When SrCu(SeO$_3$)$_2$ in No. 15 is calculated with r2SCAN, the net magnetic moment μ is 0.00 μB/atom.
We ran r2SCAN on B$_6$Sb$_5$P in No. 157 (+3% shear strain between [11-20] and [0001]) and found that its avg. NN distance r$_{NN}$ is 2.131 Å, its minimum first-shell distance around P is 1.981 Å and its longest center-to-vertex distance in the P coordination polyhedron is 2.001 Å.
When intermetallic Pd$_4$Cu$_5$ in No. 71 is calculated with PBEsol, the frequency of the lowest Γ-point optical mode (negative values denote imaginary frequencies) is 25.64 cm^-1.
When K$_2$LiVF$_6$ (potassium lithium vanadium fluoride) in No. 225 is calculated with r²SCAN+U, the magnetic moment on the vanadium atom is 1.54 Bohr magnetons.
When SrRh2Zn9 in I41/amd is calculated with r2SCAN, the PDOS(E$_F$) of strontium 4d orbitals per eV per atom of Sr is 0.64, the PDOS(E$_F$) of rhodium 4d orbitals per eV per atom of Rh is 0.54 and the PDOS(E$_F$) of zinc 3d orbitals per eV per atom of Zn is 0.010.
We ran r2SCAN on NbPt8Al2 in C2/m and found that its interband contribution to ε$_2$ at 0.5 eV is 87, its interband contribution to ε$_2$ at 0.75 eV is 47, its interband contribution to ε$_2$ at 1 eV is 35, its interband contribution to ε$_2$ at 1.25 eV is 31, its interband contribution to ε$_2$ at 1.5 eV is 29 and its interband contribution to ε$_2$ at 2 eV is 33.
We ran r2SCAN on SrCu$_2$SiS$_4$ in No. 121 and found that its frequency of the lowest Γ-point optical mode (negative values denote imaginary frequencies) is 57.49 cm^-1, its average ε$_∞$ is 6.305 and its long-wavelength refractive index n$_∞$ averaged over polarisation directions is 2.511.
When Na$_3$VO$_2$(HIO$_6$)·5H$_2$O in No. 2 is calculated with r²SCAN+rVV10, the I quadrupolar coupling constant C$_Q$ (absolute value) is 204 MHz and the I NQR frequency ν$_{NQR}$ (highest line) is 60.9 MHz.
When NaOsO3 in Pnma is calculated with revTPSS, the c$_{33}$ is 249 GPa, the c$_{44}$ is 66.6 GPa and the c$_{66}$ is 71.7 GPa.
When Ga$_6$AlAsSb$_6$ in No. 44 (-1% uniaxial strain along [100]) is calculated with HSE06, the unit-cell edge length a is 4.253 Å, the lattice constant b is 30.10 Å, the unit-cell parameter c is 6.097 Å, the calculated density is 5.323 g/cc, the avg. NN distance r$_{NN}$ is 2.597 Å and the minimum first-shell distance around Al is 2.526 Å.
We ran r2SCAN on Ti$_2$MnCoIr$_2$Al$_2$ in No. 115 and found that its Fermi-level DOS including spin-orbit effects is 0.37 per eV per atom and its cohesive energy per atom with spin-orbit coupling (SOC) is 5.47 eV atom⁻¹.
When intermetallic Zr$_5$TaZn$_4$ in No. 123 is calculated with r2SCAN, the net magnetic moment μ is 0.00 μB/atom.
When Sc12Ni6Bi in R-3 is calculated with r2SCAN, the calculated density is 4.92 g/cc, the formation energy with respect to competing phases is 7 meV/atom, the cohesive energy E$_c$ is 4.55 eV atom⁻¹ and the D(E$_F$) is 0.81 per eV per atom.
When K$_2$InCl$_5$·H$_2$O in No. 62 is calculated with r2SCAN (remark: has imaginary modes), the ε$_{inf}$ is 2.59, the ε$_{ion}$ is 4.78, the RI is 1.61, the n$_{max}$ − n$_{min}$ is 0.041, the reflectance R (hν < E$_g$) is 0.054 and the high-frequency polarizability α$_∞$ is 20.8 Å³ per formula unit.
When Ag$_3$In$_2$SbSe$_6$ in No. 164 is calculated with r2SCAN, the CIELAB lightness is 71, the a* is 0.00, the CIELAB b* is -8 and the C* is 8.
We ran r2SCAN on Ca$_2$AgNpO$_6$ (calcium silver neptunium oxide) in No. 12 and found that its m$_e$*[001] is 2.1 mₑ and its electron effective mass along [010] is 2.8 mₑ.
We ran r2SCAN on SrAg8Zn4 in I4/mmm and found that its Ag 4d electron count per atom (filled states) is 9.9, its barycentre of the filled part of the Ag 4d band referenced to the Fermi energy is -5.04 eV, its Zn 3d electron count per atom (filled states) is 10 and its barycentre of the filled part of the Zn 3d band referenced to the Fermi energy is -7.68 eV.
When intermetallic GdPdHg in No. 189 is calculated with r2SCAN, the main component V$_{zz}$ of the EFG tensor at Gd is -2.21 ×10²¹ V/m², the Gd quadrupolar coupling constant C$_Q$ (absolute value) is 68.0 MHz and the Gd NQR frequency ν$_{NQR}$ (highest line) is 34.9 MHz.
We ran r2SCAN on intermetallic LaPdAuZn in No. 160 and found that its PDOS(E$_F$) of lanthanum 5d orbitals per eV per atom of La is 0.78, its PDOS(E$_F$) of lanthanum 4f orbitals per eV per atom of La is 0.11, its PDOS(E$_F$) of palladium 4d orbitals per eV per atom of Pd is 0.12, its PDOS(E$_F$) of gold 5d orbitals per eV per atom of Au is 0.052 and its PDOS(E$_F$) of zinc 3d orbitals per eV per atom of Zn is 0.007.
We ran r²SCAN+rVV10 on C$_{18}$H$_{28}$CuF$_2$N$_4$O$_6$ in No. 2 and found that its main component V$_{zz}$ of the EFG tensor at Cu is -8.30 ×10²¹ V/m², its EFG asymmetry parameter η at the Cu site is 0.14, its Cu quadrupolar coupling constant C$_Q$ (absolute value) is 44.2 MHz, its Cu NQR frequency ν$_{NQR}$ (highest line) is 22.1 MHz, its main component V$_{zz}$ of the EFG tensor at F is 27.2 ×10²¹ V/m² and its EFG asymmetry parameter η at the F site is 0.19.
We ran r2SCAN on intermetallic Ti$_5$NbZn$_4$ in No. 123 and found that its PDOS(E$_F$) of titanium 3d orbitals per eV per atom of Ti is 0.72, its PDOS(E$_F$) of niobium 4d orbitals per eV per atom of Nb is 0.48 and its PDOS(E$_F$) of zinc 3d orbitals per eV per atom of Zn is 0.009.
When Ni6ZnIn in P4/mmm is calculated with r2SCAN, the cell volume per atom is 11.8 A^3/atom.
When the LaOCl (001)/CaHBr (001) interface is calculated with r²SCAN+rVV10, the work per unit area to separate the interface into two free surfaces is 0.173 J/m², the minimum interfacial distance is 3.40 Å and the dipole-induced potential shift at the interface is 0.103 eV.
We ran r2SCAN on ordered Ca$_3$Mg$_{0.5}$Cd$_{1.5}$Ga in No. 107 and found that its calculated density is 3.797 g/cc, its avg. NN distance r$_{NN}$ is 3.237 Å, its unit-cell edge length a is 5.315 Å, its unit-cell parameter c is 22.96 Å and its Ga-site bond length averaged over the 8 nearest neighbours is 3.189 Å.